Computed values

Sr$_4$SSe$_3$ in P2/c
functional: PBEsol
volume of the conventional unit cell: 463.0 Å³
number of formula units Z: 2
volume per atom: 28.94 Å³